DFT results

* RhMn (Pmma): PBEsol total magnetic moment per formula unit 0.00 μB
* PtLu (Pm-3m): r2SCAN+rVV10 total magnetic moment per formula unit 0.00 μB
* In$_{2}$Cu$_{2}$La (P4/nmm): r2SCAN+rVV10 total magnetic moment per formula unit 0.00 μB
* Ca3MgO4 (R-3m): r2SCAN total magnetic moment per formula unit 0.00 μB
* TiAl$_{2}$Sr$_{2}$O$_{7}$ (P-42$_{1}$m): r2SCAN total magnetic moment per formula unit 0.00 μB
* Ti$_{3}$Pb$_{4}$TeO$_{13}$ (R3m): r2SCAN total magnetic moment per formula unit 0.00 μB
* Ge$_{2}$S$_{3}$ (C2/m): r2SCAN+rVV10 total magnetic moment per formula unit 0.00 μB
* Co$_{7}$V$_{4}$Ge$_{6}$ (Im-3m): WC (remark: another spin order may be lower) total magnetic moment per formula unit 5.01 μB
* GaIr$_{3}$Ni$_{3}$Fe$_{5}$ (C2): HSE06 (remark: another spin order may be lower) total magnetic moment per formula unit 18.98 μB
* Mn2PbAs2 (I4/mmm): r2SCAN total magnetic moment per formula unit 0.00 μB
* Cd2SnGe3Te4Se2 (R3m): r2SCANh total magnetic moment per formula unit 0.00 μB
* Ni$_{8}$PtPd$_{2}$CoB$_{4}$ (Cm): r2SCAN (remark: another spin order may be lower) total magnetic moment per formula unit 2.23 μB
* Na2TlIrF8 (Cmmm): r2SCAN total magnetic moment per formula unit 0.00 μB
* MgInCl3 (R-3): vdW-DF3-opt2 total magnetic moment per formula unit 0.00 μB
* CdMgSi (P4/nmm): r2SCAN total magnetic moment per formula unit 0.00 μB
* BiAlV$_{3}$ (R3m): r2SCAN+rVV10 (remark: the magnetic order is undecided) total magnetic moment per formula unit 0.63 μB